Formula, Symmetry, Method, Result
hexagonal intermetallic Ru9Al, "P-6m2, #187", DFT-r2SCAN, unit cell volume (Z = 1) 135.8 Å³
rhombohedral copper zinc oxide (CuZnO2), "R-3m, #166", SevenNet-l3i5 (machine-learned potential), "unit cell volume (hexagonal axes, Z = 3) 119.0 Å³"
monoclinic Mg2GeSiN4, "Pc, #7", DFT-PBEsol, unit cell volume (16 atoms) 179.4 Å³
hexagonal actinium palladium silicide (AcPdSi), "P6_3/mmc, #194", DFT-r2SCAN, unit cell volume (6 atoms) 145.2 Å³